Q: What does HSE06 give for Ga2(CN2)3 in R-3c, no. 167?
A: The theoretical minimum direct energy gap is 3.09 eV.

Task: estimate the r2SCAN result for V3BN in Cmcm, no. 63.
Answer: B_0 286 GPa